Computed values

Formula & Symmetry & Case & Functional & Remark & Result \\
\hline
PbZr$_3$O$_7$ & P2$_1$/m & negative charge carriers (e⁻) & r2SCAN + SOC & - & S (300 K, doping 1e+18 cm⁻³) -535 uV/K; S (300 K, doping 1e+19 cm⁻³) -339 uV/K; S (300 K, doping 1e+20 cm⁻³) -158 uV/K; S (300 K, doping 1e+21 cm⁻³) -32 uV/K \\
ScGaAlN$_3$ & Imm2 & uniaxial [010] strain of -1.5% & GGA-PBEsol & - & unit-cell parameter a 3.013 angstrom; b lattice parameter 4.277 angstrom; unit-cell edge length c 8.995 angstrom; D$_{calc}$ 5.264 g/cm³; average nearest-neighbor distance 2.069 angstrom; minimum distance from N to its nearest neighbors 2.043 angstrom \\
CsHgUBr6 & P-31c & - & r2SCAN+U & - & shortest U–Br bond length 2.70 angstrom; shortest Hg–Br bond length 3.64 angstrom; shortest Cs–Br bond length 3.82 angstrom \\
In$_2$AlPAs$_2$ & P3m1 & neutral In-on-As antisite (site 2 of 4), 48-atom supercell & DFT-LDA & - & largest atomic spin magnetic moment 0.000 μB \\
Ag$_5$Sn & R32 & - & MACE-MPA-0 (machine-learned potential) & - & C44 18.46 GPa; frequency of the highest optical mode at Γ in the computed cell 133.2 cm-1; VRH Poisson's ratio 0.366; polycrystalline P-wave velocity 3.057 km/s; isotropic aggregate V$_S$ 1.407 km/s; elastic-constant Debye temperature T$_D$ 177.0 K \\
Sc$_2$CoPd & P4/mmm & - & r²SCAN & - & modulus of the cobalt nuclear quadrupole coupling e²Qq/h 11.8 MHz; highest ν$_{NQR}$(Co) 2.53 MHz; EFG V$_{zz}$ (Pd) -4.38 ×10²¹ V/m²; asymmetry parameter η of the Pd EFG tensor 0.00; modulus of the palladium nuclear quadrupole coupling e²Qq/h 69.8 MHz; highest ν$_{NQR}$(Pd) 20.9 MHz \\
hexagonal WC(10-11) on a hexagonal Mg(0001) substrate & - & - & r2SCAN+rVV10 & - & work of separation W$_{sep}$ 2.53 J/m2; shortest interfacial contact distance 2.39 angstrom; contact potential across the interface 0.315 eV \\
FrK$_3$Te$_2$ & Pmc2$_1$ & - & r2SCAN+rVV10 & - & mean Fr Bader volume 47.1 Å³; mean K Bader volume 25.3 Å³; mean Te Bader volume 68.0 Å³ \\
Ca4MgSi2N6 & Fddd & C on N's site, site 16f at 0.12 0.49 0.12 & r2SCAN with HSE06 band edges & further charges may be stable & emission linewidth at 300 K for electron capture by the 0 charge state 0.59 eV \\
C$_8$H$_9$F$_8$N$_4$NiP & P4/nmm & - & r2SCAN+rVV10 & - & EFG V$_{zz}$ (P) -0.98 ×10²¹ V/m²; asymmetry parameter η of the P EFG tensor 0.00; EFG V$_{zz}$ (N) -7.35 ×10²¹ V/m²; asymmetry parameter η of the N EFG tensor 0.43; modulus of the nitrogen nuclear quadrupole coupling e²Qq/h 3.63 MHz; highest ν$_{NQR}$(N) 3.12 MHz \\
AsPO$_5$ & C2/c & - & r²SCAN & - & frequency ω of the strongest infrared-active mode 1045 cm-1; integrated IR intensity (strongest peak) 1474 km/mol; combined IR intensity of all vibrational modes 6282 km/mol; frequency of the highest polar LO mode 1203 cm-1 \\
Ag$_2$ClF$_2$ & Fddd & - & r²SCAN & - & electronic density of states near the Fermi level (within about 0.2 eV) 0.619 states/eV per atom \\
Pd$_3$Zn$_2$Si & Cmmm & - & HSE & - & calculated E$_{gap}$ 0.0 eV \\
YZn8 & I4/mmm & - & r²SCAN & - & EFG V$_{zz}$ (Y) -2.32 ×10²¹ V/m²; asymmetry parameter η of the Y EFG tensor 0.00 \\
Lu$_5$ScTaO$_{12}$ & P1 & - & r²SCAN & - & average nearest-neighbor distance around Lu (CN = 6) 2.231 angstrom \\
Y$_3$GaN & R-3m & - & r²SCAN & - & electronic density of states near the Fermi level (within about 0.4 eV) 0.364 states/eV per atom \\
Cs$_2$PtF$_6$ (cesium hexafluoroplatinate(IV)) & P-3m1 & - & r²SCAN & - & mean Cs on-site force constant 36 N/m; mean Pt on-site force constant 846 N/m; mean F on-site force constant 139 N/m \\
PbMnC$_2$O$_6$ & R-3m & - & SevenNet-l3i5 (machine-learned potential) & without LO-TO splitting & highest-frequency Γ mode without LO–TO splitting 1381 cm-1 \\
layered hexagonal MgMoN$_2$ & - & (10-10)-plane biaxial strain: +4.5%, cell clamped out of plane & GGA-PBEsol & without LO-TO splitting & highest-frequency Γ mode without LO–TO splitting 703 cm-1 \\
Ti2SiGe & Pmc21 & 1 + 1 superlattice & r²SCAN & - & average nearest-neighbor distance around Ge (CN = 9) 2.616 angstrom \\
Sc$_2$Si$_9$B$_{36}$C & Cm & - & r²SCAN & - & convex hull distance ΔE$_{hull}$ 0.0 meV/atom; cohesion energy 6.04 eV per atom; D$_{calc}$ 2.59 g/cm³ \\
ordered Mg$_{0.25}$Zn$_{0.75}$O & P-43m & - & GAM & - & ΔE$_f$ -1.5 eV per atom \\
ε-GaSe(0001) on an orthorhombic YCuS$_2$(001) substrate, coincidence cell 2 & - & - & r2SCAN+rVV10 & - & work of separation W$_{sep}$ 0.293 J/m2; shortest interfacial contact distance 2.45 angstrom; interfacial dipole shift -0.447 eV \\
YbMgF$_4$ & C2/c & - & r²SCAN & - & N(E$_F$) 0.25 per eV per atom \\
LuAgOSe & P4/nmm & - & SevenNet-l3i5 (machine-learned potential) & - & cell volume per atom 18 Å3/atom \\
NbGa$_2$Al & I-4m2 & - & r²SCAN & - & unscreened free-electron (Drude) plasma energy 2.03 eV; minimum unscreened ħω_p over polarizations 1.90 eV; lowest-energy plasmon 16.39 eV; solar absorptance α$_s$ (opaque) 49 %; visible light transmittance of a 10 nm film 18 %; width of the hyperbolic frequency range 0.00 eV \\
Ti$_2$HgCl$_4$ & C2/m & at 1 gigapascals & rVV10 & - & cell volume per atom 24 Å3/atom \\
AgY$_2$AsTe$_2$ & I-4m2 & - & r²SCAN & - & conduction-band effective mass 1.16 m₀ \\
Am4OBr6 & P63mc & - & r2SCAN+rVV10 & - & per-axis rms displacement of Am atoms from equilibrium at 298 K 0.125 angstrom; per-axis rms displacement of O atoms from equilibrium at 298 K 0.112 angstrom; per-axis rms displacement of Br atoms from equilibrium at 298 K 0.133 angstrom \\
BaNbO2N & P4mm & - & r²SCAN & - & EFG V$_{zz}$ (Ba) 6.42 ×10²¹ V/m²; asymmetry parameter η of the Ba EFG tensor 0.00; modulus of the barium nuclear quadrupole coupling e²Qq/h 36.6 MHz; highest ν$_{NQR}$(Ba) 18.3 MHz; EFG V$_{zz}$ (Nb) 1.49 ×10²¹ V/m²; asymmetry parameter η of the Nb EFG tensor 0.00 \\
gamma′-TiNi$_3$ & - & - & GGA-PBEsol & - & lowest Γ-point phonon frequency excluding acoustic modes (imaginary reported as negative) 204.8 cm-1 \\
Co2C & Pnnm & -1.5% biaxial strain in the (001) plane & DFT-LDA & - & electronic density of states near the Fermi level (within about 0.2 eV) 0.899 states/eV per atom \\